formula	space group	method	remark	result
SrRu2Ge2	I4/mmm	DFT-PBEsol	-	cell volume (Z = 2) 187.5 Å³; volume per atom 18.75 Å³
MnTe5	Cmmm, No. 65	DFT-PBEsol	not the ground state	cell volume V (Z = 2) 346.8 Å³